Crystal	Symmetry	Theory	Remark	Result
MnTiSb	No. 129	DFT (r2SCAN)	-	cell volume V 116.3 Å³; number of atoms in the cell 6
Cu4NiRu5	No. 156	DFT (r2SCAN)	doubtful	conventional cell volume (10 atoms) 127.4 Å³
Cd3Hg2S4Se	No. 160	DFT (LDA)	-	conventional cell volume (hexagonal axes) 756.2 Å³; number of formula units Z 3
Ga16Fe3Sc4	No. 123	DFT (r2SCAN)	-	unit cell volume 374.7 Å³; number of formula units Z 1; volume per atom 16.29 Å³
RuMnLaP2	No. 22	MACE-MPA-0 (machine-learned potential)	-	volume of the conventional unit cell (60 atoms) 994.6 Å³
Bi2Y2Sr9Se9	No. 12	DFT (r2SCAN)	-	volume of the conventional unit cell 2739 Å³; number of atoms in the cell 88
ordered AlP0.8As0.2	No. 119	PET-OMAD-S (machine-learned potential)	-	unit-cell volume (20 atoms) 418.4 Å³; volume per atom 20.92 Å³
cadmium germanium diarsenide	No. 40	DFT (r2SCAN)	-	volume of the unit cell 823.0 Å³; number of formula units Z 8; volume per atom 25.72 Å³
NeIr4P12	Im-3	DFT (r2SCAN)	-	conventional cell volume 522.9 Å³; number of formula units Z 2
La4S2TeSeH4	C2/m	mBEEF	-	unit cell volume (24 atoms) 474.2 Å³
AlIn3P4	No. 160	PET-OMAD-S (machine-learned potential)	-	conventional cell volume (hexagonal axes) 578.3 Å³; number of formula units Z 3
SnGa2CuSr	No. 44	DFT (r2SCAN)	-	cell volume (10 atoms) 215.0 Å³
Re2S3Te	No. 44	PBE+D3(BJ)	-	unit cell volume 444.4 Å³; number of formula units Z 4; volume per atom 18.52 Å³
WO5P	No. 85	DFT (r2SCAN)	-	unit cell volume (Z = 2) 159.6 Å³; volume per atom 11.40 Å³
CaTa2O6	C2/m	DFT (r2SCAN)	-	cell volume (18 atoms) 247.5 Å³; volume per atom 13.75 Å³
MnKCs2F7	No. 127	PBE+U	-	unit cell volume (Z = 2) 443.3 Å³
HfTa5Ti2	No. 139	DFT (r2SCAN)	-	unit cell volume 290.9 Å³; number of formula units Z 2
Si2Se3Cl2	No. 44	r2SCAN+D4	-	unit cell volume (14 atoms) 376.0 Å³
Al2ZnNiBe2	No. 6	DFT-PBE	-	unit cell volume (12 atoms) 159.4 Å³
Al13Th7	No. 174	DFT (r2SCAN)	-	unit cell volume 486.4 Å³; number of formula units Z 1
HfRu2P2	I4/mmm	MACE-MPA-0 (machine-learned potential)	-	unit cell volume (Z = 2) 146.8 Å³
Na2TeCl6	No. 148	r2SCAN+rVV10	-	conventional cell volume (hexagonal axes) 706.9 Å³; number of atoms in the cell 27
Mg2GeS4	No. 227	DFT-PBEsol	-	unit-cell volume 1082 Å³; number of formula units Z 8
Au2KRbSe2	No. 38	MACE-MPA-0 (machine-learned potential)	-	cell volume 405.1 Å³; number of formula units Z 2
Ti3N	No. 167	DFT (LDA)	-	unit cell volume (hexagonal axes, Z = 6) 313.4 Å³
ZnLaO2	No. 11	DFT (r2SCAN)	-	volume of the unit cell (Z = 20) 1170 Å³
Cr2CH2	P-3m1	r2SCAN+rVV10	-	volume of the unit cell (5 atoms) 36.90 Å³; volume per atom 7.380 Å³
β-dibarium titanate	-	DFT (LDA)	-	unit-cell volume (Z = 4) 467.6 Å³
Zr2S	P63/mmc	HSEsol	-	conventional cell volume 118.2 Å³; number of formula units Z 2; volume per atom 19.70 Å³
IrFeRbAs2	No. 119	optB88-vdW	doubtful	unit-cell volume (10 atoms) 219.9 Å³; volume per atom 21.99 Å³
NaKS	No. 215	DFT (r2SCAN)	-	unit-cell volume 338.5 Å³; number of formula units Z 4
ordered Mg0.75Zn0.25O	No. 166	DFT (r2SCAN)	-	cell volume V (hexagonal axes) 224.8 Å³; number of atoms in the cell 24